Computed values

SnSi2N4 [P21/m] by PBEsol -> average volume per atom 12 A^3/atom
Sc$_2$Mg$_3$Co$_3$ [P$\bar{3}$m1] by r2SCAN -> average volume per atom 17 A^3/atom
NiTi2O5 [Cmcm] by r²SCAN+U -> average volume per atom 11 A^3/atom
Sn3Se3S [P21/m] by r2SCAN -> average volume per atom 30 A^3/atom